{"compound": "tetragonal Co2 Ge1 Ta1", "space_group": "I4/mmm", "method": "DFT (r2SCAN)", "bulk modulus [GPa]": 215}
{"compound": "YNi4Cu8", "space_group": "I4/mmm", "method": "DFT (r2SCAN)", "bulk modulus [GPa]": 156}
{"compound": "orthorhombic Fe1 Pa1 Sc2", "space_group": "Pnma", "method": "DFT (r2SCAN)", "bulk modulus [GPa]": 72}
{"compound": "TbPtP", "space_group": "P-6m2", "method": "DFT (r2SCAN)", "bulk modulus [GPa]": 139}
{"compound": "CaPtZnGa2", "space_group": "Imm2", "method": "DFT (r2SCAN)", "bulk modulus [GPa]": 81}
{"compound": "tetragonal Cu5 Sc1 Zn2", "space_group": "P4/mmm", "method": "DFT (r2SCAN)", "bulk modulus [GPa]": 122}
{"compound": "orthorhombic N1 Ti3 Zn1", "space_group": "Cmcm", "method": "DFT (r2SCAN)", "bulk modulus [GPa]": 160}
{"compound": "orthorhombic Ga5 Ru6 Ti1", "space_group": "Cmmm", "method": "DFT (r2SCAN)", "bulk modulus [GPa]": 228}
{"compound": "orthorhombic Ag1 Ca1 Pd1", "space_group": "Imma", "method": "PET-OMat-S (machine-learned potential)", "bulk modulus [GPa]": 74}
{"compound": "orthorhombic Hf3 N1 P1", "space_group": "Cmcm", "method": "DFT (r2SCAN)", "bulk modulus [GPa]": 194}
{"compound": "hexagonal Ag1 Rb1 Te1", "space_group": "P6₃/mmc", "method": "DFT (PBEsol)", "bulk modulus [GPa]": 27}
{"compound": "tetragonal B2 Co5 Mn1 Sc2", "space_group": "P4/mbm", "method": "DFT (r2SCAN)", "bulk modulus [GPa]": 173}
{"compound": "monoclinic Cu1 Ni3", "space_group": "C2/m", "method": "DFT (r2SCAN)", "bulk modulus [GPa]": 204}
{"compound": "tetragonal Nb2 Pt1 Ta3", "space_group": "P4/mmm", "method": "DFT (r2SCAN)", "bulk modulus [GPa]": 214}
{"compound": "cubic Ac1 Cr4 Mn3 O12", "space_group": "Im3̄", "method": "r²SCAN+U", "bulk modulus [GPa]": 213}
{"compound": "orthorhombic Cu2 Y1 Zn3", "space_group": "Cmmm", "method": "DFT (PBEsol)", "bulk modulus [GPa]": 106}
{"compound": "Fe3Pt", "space_group": "P4/mbm", "method": "DFT (r2SCAN)", "bulk modulus [GPa]": 190}
{"compound": "trigonal Ga7 Y2", "space_group": "P3̄m1", "method": "DFT (r2SCAN)", "bulk modulus [GPa]": 79}
{"compound": "orthorhombic B4 Mn1 Nb1 Ta1", "space_group": "Imm2", "method": "DFT (r2SCAN)", "bulk modulus [GPa]": 265}
{"compound": "orthorhombic Ge2 Si3 Sn1", "space_group": "Imm2", "method": "DFT-LDA", "bulk modulus [GPa]": 78}
{"compound": "triclinic As1 S4 Sc1", "space_group": "P1̄", "method": "r²SCAN+rVV10", "bulk modulus [GPa]": 23}
{"compound": "C4H12BrP", "space_group": "P63mc", "method": "r²SCAN+rVV10", "bulk modulus [GPa]": 8}
{"compound": "rhombohedral Mg1 Se2 Zn1", "space_group": "R3m", "method": "r²SCAN+rVV10", "bulk modulus [GPa]": 58}
{"compound": "trigonal WSeS (tungsten sulfoselenide)", "space_group": "P3̄m1", "method": "r²SCAN+rVV10", "bulk modulus [GPa]": 56}
{"compound": "monoclinic Ba2 O6 Pd1 Te1", "space_group": "C2/m", "method": "DFT (r2SCAN)", "bulk modulus [GPa]": 103}
{"compound": "tetragonal Ge1 La1 O1 Zn1", "space_group": "P4/nmm", "method": "DFT (r2SCAN)", "bulk modulus [GPa]": 68}
{"compound": "HfZrZnN", "space_group": "Cmcm", "method": "DFT (r2SCAN)", "bulk modulus [GPa]": 155}
{"compound": "rhombohedral K2 O6 Si1 Te1", "space_group": "R3", "method": "r²SCAN+rVV10", "bulk modulus [GPa]": 94}
{"compound": "LiMgP", "space_group": "P63mc", "method": "PET-OMat-S (machine-learned potential)", "bulk modulus [GPa]": 47}
{"compound": "orthorhombic Sc2 Se1 Si1", "space_group": "Cmcm", "method": "DFT (r2SCAN)", "bulk modulus [GPa]": 93}
{"compound": "rhombohedral Al1 Au1 S2", "space_group": "R3̄m", "method": "DFT (r2SCAN)", "bulk modulus [GPa]": 89}
{"compound": "tetragonal H4 O4 Pt1 Th3", "space_group": "P4/mmm", "method": "DFT (r2SCAN)", "bulk modulus [GPa]": 162}